Simulation summary

orthorhombic Ba2CrWNi2As4 in No. 21, 2/2 SL
functional: PBEsol
average distance from W to its 4 nearest neighbors: 2.438 angstrom